NbS2Se2W (space group P-6m2) / PBE+D3(BJ) / unit cell volume 115.1 Å³ / number of atoms in the cell 6
Co3PtSi8 (space group C2/m) / GFN1-xTB (tight binding) / volume of the unit cell 350.9 Å³ / number of atoms in the cell 24